1. MgRuO4 (I41md): a test of r2SCAN's magnetic order (no splitting calculated) (remark: not an altermagnet) HSE06-calculated average altermagnetic (AM) splitting of opposite-spin bands 0.000 eV